Calculated properties

Ag2ZnGa6 (C2/m) by r2SCAN -> nearest neighbours (Ga–Ga) 2.70 Å, nearest neighbours (Ag–Ga) 2.71 Å, nearest neighbours (Zn–Ga) 2.72 Å
RbAlSe2 (Fddd) by r²SCAN+rVV10 -> nearest neighbours (Al–Se) 2.38 Å, nearest neighbours (Rb–Se) 3.62 Å